compound  space group  method  result
NaScMgB3  P-3m1  r²SCAN+rVV10  conventional cell volume 166.9 Å³; number of formula units Z 2
Au₃Zn₃As₂  Pmm2  GGA-PBEsol  conventional cell volume (8 atoms) 142.5 Å³
AgZnCr₄Se₈  F4̄3m  r²SCAN  conventional cell volume (56 atoms) 1194 Å³
HfZn₃  Pm3̄m  revTPSS  conventional cell volume (Z = 1) 60.51 Å³
Li₃Al₂GaO₆  Cm  r²SCAN  conventional cell volume 245.8 Å³; number of atoms in the cell 24
N₂S₄O₂  P1̄  r²SCAN+rVV10  conventional cell volume 289.3 Å³; number of atoms in the cell 16
La3Ru2P2O4  I4/mmm  r²SCAN  conventional cell volume 389.2 Å³; number of formula units Z 2
Ti₂W₇  P3̄m1  GGA-PBEsol  conventional cell volume 139.9 Å³; number of atoms in the cell 9; volume per atom 15.54 Å³
Nb₂GaC  R3m  r²SCAN+SOC  conventional cell volume (hexagonal axes) 172.8 Å³; number of atoms in the cell 12; volume per atom 14.40 Å³
MoNiSi₂  P2₁  GGA-PBEsol  conventional cell volume (8 atoms) 102.5 Å³
KMnBi  P4/nmm  GGA-PBE  conventional cell volume 186.3 Å³; number of formula units Z 2; volume per atom 31.06 Å³
MgLaCuP₂  P3m1  GGA-PBEsol  conventional cell volume 99.96 Å³; number of formula units Z 1; volume per atom 19.99 Å³
Li₂ZrO₃  C2/c  r²SCAN  conventional cell volume 286.6 Å³; number of formula units Z 4
PdNiAuIn₂  P3m1  r²SCAN  conventional cell volume 89.88 Å³; number of atoms in the cell 5; volume per atom 17.98 Å³
BaCaPd  P21/c  r²SCAN  conventional cell volume (Z = 4) 408.6 Å³
ScMoSi  P6̄2m  GGA-PBEsol  conventional cell volume (Z = 3) 146.9 Å³
KCuCl₂  R3̄m  GGA-PBEsol  conventional cell volume (hexagonal axes, Z = 3) 423.0 Å³; volume per atom 35.25 Å³
HfVTa₂Ge₂  I4mm  PET-MAD-S 1.6 (machine-learned potential)  conventional cell volume 205.7 Å³; number of formula units Z 2
SiGe  Pmna  GFN1-xTB (tight binding)  conventional cell volume 184.4 Å³; number of formula units Z 4
MnPdPtO₆  P3̄1c  r²SCAN  conventional cell volume (18 atoms) 179.6 Å³
Mg₄Sb₂N  I4/mmm  GGA-PBEsol  conventional cell volume 268.6 Å³; number of formula units Z 2; volume per atom 19.18 Å³
B2 TaMo  -  GGA-PBEsol  conventional cell volume (Z = 1) 32.61 Å³
Sr2NiCu3Sn4  P-4m2  r²SCAN  conventional cell volume (10 atoms) 218.3 Å³
BaZrPb₂O₆  P4mm  HSE  conventional cell volume (10 atoms) 150.4 Å³